First-principles data

Y3SiTe2 (space group Immm) by PBEsol + spin-orbit coupling -> maximum phonon energy 39 meV
Ti3SnC2 MAX phase by r2SCAN -> maximum phonon energy 83 meV